r²SCAN predicts that NbCoCuIn (space group F-43m) has a unit cell volume (16 atoms) of 234.3 Å³.

optB86b-vdW gives AlGeSe3 (space group P-31m) a unit-cell volume (10 atoms) of 236.5 Å³.

Tersoff (force field) gives ordered Si₀.₅Ge₀.₅ (space group Pmma) a volume of the conventional unit cell of 85.10 Å³ and a number of atoms in the cell of 4.

PBEsol predicts that intermetallic ScSn₃ (space group P6₃/mmc) has a unit cell volume of 190.0 Å³ and a number of atoms in the cell of 8.

r²SCAN gives Fr₂CuF₅ (francium copper fluoride) (space group P4/mmm) a cell volume of 179.2 Å³ and a number of atoms in the cell of 8.

LDA predicts that In3Al4GaAs8 (space group Amm2) has a unit cell volume of 769.1 Å³ and a number of formula units Z of 2.

PET-OMAD-S (machine-learned potential) predicts that HfWZr₂Si₄ (hafnium tungsten zirconium silicide) (space group Pm) has a conventional cell volume of 129.6 Å³ and a number of formula units Z of 1.

r²SCAN predicts that hcp Al (space group P63/mmc) has a unit cell volume of 32.05 Å³ and a number of atoms in the cell of 2.

PBEsol gives intermetallic Mg₇Zn (space group Fm-3m) a cell volume V of 682.6 Å³ and a number of formula units Z of 4.

HSE06 gives intermetallic Sc₂ZrGa (space group P4/mmm) a cell volume (4 atoms) of 85.78 Å³.

PBEsol gives intermetallic V₂RuFe (space group P4/mmm) a cell volume of 49.71 Å³, a number of formula units Z of 1 and a volume per atom of 12.43 Å³.

r²SCAN gives WC-type niobium(III) nitride (space group P-6m2) a cell volume V (Z = 1) of 21.72 Å³.

PBE+U gives Rb₂Mn₈O₁₇ (rubidium manganese oxide) (space group C2/m) a conventional cell volume (54 atoms) of 715.0 Å³.

r²SCAN predicts that intermetallic Mg₂Ag₄Zn (space group Cmmm) has a volume of the unit cell of 259.0 Å³ and a number of atoms in the cell of 14.

MACE-MPA-0 (machine-learned potential) gives T′-phase praseodymium cuprate a volume of the unit cell (14 atoms) of 199.5 Å³.

HSE06 predicts that Sc2GaSb (space group Cmcm) has a cell volume V (Z = 4) of 364.6 Å³.

r²SCAN gives MgScAlO₄ (magnesium scandium aluminum oxide) (space group R3m) a conventional cell volume (hexagonal axes, Z = 3) of 225.8 Å³.

PET-OMAD-S (machine-learned potential) gives FeAsS (space group P21/c) a cell volume V of 166.9 Å³ and a number of formula units Z of 4.

r²SCAN gives Ga₃AlSb₂As₂ (space group Fmm2) a cell volume V of 826.2 Å³ and a number of atoms in the cell of 32.

SCC-DFTB (tight binding) gives hcp Ag (space group P63/mmc) a unit cell volume (2 atoms) of 38.59 Å³.

PET-OMat-S (machine-learned potential) gives Sc₃SeP₂ (space group Immm) a cell volume V of 232.1 Å³ and a number of formula units Z of 2.

r²SCAN predicts that Fe6Ga (space group R-3m) has a unit-cell volume (hexagonal axes) of 250.3 Å³, a number of atoms in the cell of 21 and a volume per atom of 11.92 Å³.

PBEsol gives intermetallic CsCdBi (space group P4/nmm) a cell volume V of 225.3 Å³ and a number of atoms in the cell of 6.

PBE gives Nb₈As₅P₃ (space group P1) a unit cell volume of 272.8 Å³ and a number of formula units Z of 1.

r²SCAN predicts that VMoCSi (space group P3m1) has a unit cell volume of 47.42 Å³ and a number of formula units Z of 1.

PET-OMAD-S (machine-learned potential) predicts that intermetallic CsKMgPb (space group Ama2) has a conventional cell volume (16 atoms) of 690.3 Å³.

r2SCAN+U gives NaCuMnO₄ (sodium copper manganese oxide) (space group C2/m) a unit cell volume (Z = 4) of 317.2 Å³ and a volume per atom of 11.33 Å³.

mBEEF predicts that La₂Zn₂SiGe (space group P-6m2) has a unit-cell volume of 135.8 Å³ and a number of formula units Z of 1.

r²SCAN gives CaHfMoO₆ (calcium hafnium molybdenum oxide) (space group P312) a volume of the conventional unit cell of 119.5 Å³ and a number of formula units Z of 1.

r²SCAN gives germanium oxide (space group Pbca) a cell volume V of 233.3 Å³ and a number of atoms in the cell of 24.

r²SCAN gives Zr3FeN (space group Cmcm) a cell volume V (20 atoms) of 328.0 Å³.

PET-OMat-S (machine-learned potential) gives Nb₃Co₄Ge₄ (niobium cobalt germanide) (space group Immm) a conventional cell volume (22 atoms) of 310.4 Å³.